Task: estimate the hybrid DFT (HSE06) result for 2H-BaNiO3 (space group P63/mmc, No. 194) (+2% biaxial strain in the (11-20) plane).
Answer: lattice constant a 5.714 Å, lattice constant c 4.874 Å, density 5.975 g/cm³, mean distance to the nearest neighbour 2.055 Å, shortest distance from Ni to its first shell of neighbours 1.868 Å and longest distance from Ni to its first shell of neighbours 1.869 Å
Experiment gives unstrained BaNiO3 (hexagonal, P63/mmc) a = 5.635, c = 4.804 Å (powder X-ray diffraction).